Computed values

crystal; symmetry; theory; longitudinal elastic constant supplied to AMSET [GPa]
In2O5P; P-1, triclinic; strained cells' stresses (r2SCAN+rVV10); 174